{"compound": "AlGa3N2P2", "space_group": "P3m1", "method": "PET-OMat-S (machine-learned potential)", "unit-cell volume [Å³]": 128.2, "number of formula units Z": 1}
{"compound": "Ga8Be15HgCu8Te32", "space_group": "P-4", "method": "HSEsol", "unit-cell volume [Å³]": 1572, "number of atoms in the cell": 64}
{"compound": "Ti2TaPd", "space_group": "P4/mmm", "method": "LAK", "unit-cell volume [Å³]": 69.06, "number of formula units Z": 1, "volume per atom [Å³]": 17.26}
{"compound": "Fe3Zn2Ag5O10", "space_group": "C2", "method": "r2SCAN meta-GGA", "unit-cell volume (40 atoms) [Å³]": 486.0, "volume per atom [Å³]": 12.15}
{"compound": "WPd", "space_group": "P4/nmm", "method": "DFT (PBEsol)", "unit-cell volume [Å³]": 60.58, "number of formula units Z": 2}
{"compound": "Al2CuAg", "space_group": "I-4m2", "method": "BEEF-vdW", "unit-cell volume [Å³]": 124.8, "number of atoms in the cell": 8}
{"compound": "O'3-NiNaO2", "space_group": "C2/m", "method": "DFT (PBE)", "remark": "not the ground state", "unit-cell volume [Å³]": 81.93, "number of atoms in the cell": 8}
{"compound": "WTiCN", "space_group": "R3m", "method": "DFT (PBEsol)", "unit-cell volume (hexagonal axes, Z = 3) [Å³]": 118.7, "volume per atom [Å³]": 9.890}
{"compound": "Zn2Cd3S3Se2", "space_group": "Cm", "method": "DFT (PBEsol)", "unit-cell volume [Å³]": 472.8, "number of formula units Z": 2}
{"compound": "K2HSBr", "space_group": "P21/m", "method": "PET-MAD-S 1.6 (machine-learned potential)", "unit-cell volume [Å³]": 283.2, "number of atoms in the cell": 10, "volume per atom [Å³]": 28.32}
{"compound": "CuTi2O10P2", "space_group": "P21/c", "method": "r2SCAN+U", "unit-cell volume (30 atoms) [Å³]": 339.3, "volume per atom [Å³]": 11.31}
{"compound": "double perovskite MoMnBa2O6", "method": "vdW-DF-cx", "remark": "doubtful", "unit-cell volume (Z = 4) [Å³]": 519.9}